Calculated properties

[PET-MAD-S 1.6+D3(BJ) (machine-learned potential)] Rb2CdZnP2 (space group P-6m2): volume per atom = 27.5 A^3/atom
[r2SCAN+U] BiCr2TiO8 (space group Cmmm) (remark: has imaginary modes; without LO-TO splitting): top zone-centre optical mode = 747 cm⁻¹
[r2SCAN+rVV10] K2PbSnIBrCl4 (space group P-1): net magnetization = 0.00 Bohr magnetons per atom
[GW (G0W0@r2SCAN)] Ca2ScAsO6 (space group Fm-3m): calculated band gap = 6.52 eV